First-principles data

We ran r2SCAN on strontium palladium gallium silicide (Sr2Pd3GaSi4) in P-4m2 and found that its optical absorption per unit volume of a small spherical particle in water between 400 and 700 nm is 25 μm²/μm³ and its optical absorption per unit volume of a small spherical particle in water between 700 and 1350 nm is 5.9 μm²/μm³. When Sb2Se in P2/m is calculated with r2SCAN+rVV10, the optical absorption per unit volume of a small spherical particle in water between 400 and 700 nm is 8.1 μm²/μm³ and the optical absorption per unit volume of a small spherical particle in water between 700 and 1350 nm is 2.7 μm²/μm³. We ran r2SCAN on the Mg-Pd-Zn compound MgPd2Zn2 in C2/m and found that its optical absorption per unit volume of a small spherical particle in water between 400 and 700 nm is 28 μm²/μm³ and its optical absorption per unit volume of a small spherical particle in water between 700 and 1350 nm is 3.8 μm²/μm³. We ran r2SCAN on scandium cobalt antimonide (Sc6CoSb2) in P-62m and found that its optical absorption per unit volume of a small spherical particle in water between 400 and 700 nm is 16 μm²/μm³ and its optical absorption per unit volume of a small spherical particle in water between 700 and 1350 nm is 6.0 μm²/μm³. We ran r2SCAN on the Zr-Ru compound Zr5Ru in P4/mmm and found that its optical absorption per unit volume of a small spherical particle in water between 400 and 700 nm is 13 μm²/μm³ and its optical absorption per unit volume of a small spherical particle in water between 700 and 1350 nm is 5.4 μm²/μm³. We ran r2SCAN on the Ni-Pd-In compound NiPdIn4 in I4/mcm and found that its optical absorption per unit volume of a small spherical particle in water between 400 and 700 nm is 14 μm²/μm³ and its optical absorption per unit volume of a small spherical particle in water between 700 and 1350 nm is 4.5 μm²/μm³. When TlAgSbBr6 in P-31c is calculated with r2SCAN+rVV10, the optical absorption per unit volume of a small spherical particle in water between 400 and 700 nm is 3.9 μm²/μm³ and the optical absorption per unit volume of a small spherical particle in water between 700 and 1350 nm is 5.2 μm²/μm³. We ran r2SCAN on the La-Mg-In compound LaMg3In2 in C2/m and found that its optical absorption per unit volume of a small spherical particle in water between 400 and 700 nm is 13 μm²/μm³ and its optical absorption per unit volume of a small spherical particle in water between 700 and 1350 nm is 3.7 μm²/μm³. We ran r2SCAN on Ba2Ga7Ge in P-4m2 and found that its optical absorption per unit volume of a small spherical particle in water between 400 and 700 nm is 11 μm²/μm³ and its optical absorption per unit volume of a small spherical particle in water between 700 and 1350 nm is 4.1 μm²/μm³. We ran r2SCAN on strontium magnesium zinc germanide (Sr2Mg3ZnGe4) in P-4m2 and found that its optical absorption per unit volume of a small spherical particle in water between 400 and 700 nm is 10 μm²/μm³ and its optical absorption per unit volume of a small spherical particle in water between 700 and 1350 nm is 9.3 μm²/μm³. When Sr7Au3 in P63mc is calculated with r2SCAN, the optical absorption per unit volume of a small spherical particle in water between 400 and 700 nm is 61 μm²/μm³ and the optical absorption per unit volume of a small spherical particle in water between 700 and 1350 nm is 6.3 μm²/μm³. We ran r2SCAN on the Ti-Fe-Co compound Ti3FeCo2 in P4/mmm and found that its optical absorption per unit volume of a small spherical particle in water between 400 and 700 nm is 8.6 μm²/μm³ and its optical absorption per unit volume of a small spherical particle in water between 700 and 1350 nm is 5.0 μm²/μm³.